Computed values

Compound & Space group & Theory & Plasma frequency [eV] & Rms Fermi velocity [×10⁵ m/s] & Resistivity times mean free path [×10⁻¹⁶ Ω m²] & Lowest plasma frequency [eV] & Highest plasma frequency [eV] & Resistivity times mean free path along best axis [×10⁻¹⁶ Ω m²] \\
\hline
RhIr$_{2}$ & Immm, orthorhombic & r2SCAN & 8.55 & 6.46 & 4.66 & 7.98 & 9.12 & 4.01 \\